L12 Fe3Ga
functional: DFT-r2SCAN
E above hull: 0.0 meV/atom
cohesive energy: 4.33 eV per atom
total DOS at the Fermi energy: 0.39 per eV per atom
Sommerfeld parameter γ from the bare DOS at EF: 3.68 mJ/(mol K²)
ρ: 8.16 g/cm3

H3RhY (#63)
functional: DFT-r2SCAN
E above hull: 0.0 meV/atom
cohesive energy: 4.02 eV per atom
total DOS at the Fermi energy: 0.10 per eV per atom
Sommerfeld parameter γ from the bare DOS at EF: 1.15 mJ/(mol K²)
ρ: 6.45 g/cm3

amorphous CH (atomic ratio C:H = 52:48, density 1.693 g/cm³)
functional: r2SCAN+rVV10
remark: a learned potential made the glass
vibrational entropy at 300 K: 0.649 k_B per atom
vibrational zero-point energy: 236 meV/atom

CoCuO8P2 (#11)
functional: r2SCAN+U
heat capacity at 50 K and constant volume: 25 J/(mol K)
heat capacity at 100 K and constant volume: 76 J/(mol K)
heat capacity at 200 K and constant volume: 149 J/(mol K)
heat capacity at 298 K and constant volume: 196 J/(mol K)
heat capacity at 600 K and constant volume: 259 J/(mol K)
heat capacity at 1000 K and constant volume: 283 J/(mol K)